First-principles data

formula & symmetry & case & functional & remark & result \\
\hline
Bi2Mg8Pt & C2/m & - & r2SCAN & - & theoretical band gap 0.00 eV \\
Cr2Ir3Ti & Cmcm & - & r2SCAN & - & largest atomic moment 2.65 μB; magnetisation 0.00 T; size of the spin polarisation at Fermi level 0.00 %; lead of parallel spins over the best other order -196.7 meV per magnetic atom \\
BaMgIn & Imm2 & - & r2SCAN & - & magnetic moment 0.07 μB/atom \\
glassy Co57B34P9 & - & - & r2SCAN & a learned potential made the glass & density 7.43 g/cm³ \\
bilayer 1T-Nb2CS2 & - & - & r2SCAN+rVV10 & this method failed a lab check: work of separation & work of separation 0.394 J/m² \\
Au4Ga4Mg3 & Immm & - & r2SCAN & - & reflectance (450 nm) 64 %; reflectance (550 nm) 66 %; reflectance (633 nm) 70 %; reflectance (650 nm) 71 % \\
AgAuCaSr & F-43m & - & r2SCAN & - & states at Fermi level with spin-orbit coupling 0.61 per eV per atom \\
NiO2Zn & R-3m & - & r2SCAN+U & - & electrons per atom (filled shells, Zn 3d) 9.9; band centre from the valence band top (filled shells, Zn 3d) -4.98 eV; electrons per atom (filled shells, Ni 3d) 8.2; band centre from the valence band top (filled shells, Ni 3d) -2.89 eV; electrons per atom (filled shells, O 2p) 5.3; band centre from the valence band top (filled shells, O 2p) -3.31 eV \\
FeNaO6Se2 & Pnma & - & r2SCAN+U & - & energy above hull 0.0 meV/atom; density 4.12 g/cm³ \\
Ag2CoLa6Ni & R-3 & - & r2SCAN & - & unscreened plasma energy of free electrons 2.52 eV; least unscreened plasma energy over polarisations 2.23 eV; lowest plasmon 10.44 eV; plasmonic quality −ε1/ε2 at 633 nm 0.42; sunlight absorbed by an opaque piece 39 %; daylight through a 10 nm film 32 % \\
AlAu4 & I4/m & - & r2SCAN & - & unscreened plasma energy of free electrons 7.69 eV; least unscreened plasma energy over polarisations 7.47 eV; plasmonic quality −ε1/ε2 at 633 nm 1.4; sunlight absorbed by an opaque piece 23 %; daylight through a 10 nm film 35 %; width of hyperbolic range 0.00 eV \\
As4CdIn2Sn & I-42m & (102) surface & r2SCAN & on (102), next to As and In & barrier to splitting adsorbed H2 in r2SCAN 0.81 eV; barrier to splitting gaseous H2 in r2SCAN 0.76 eV; energy of H2's fragments side by side in r2SCAN -0.07 eV; transition-state energy for splitting H2 in r2SCAN 0.76 eV \\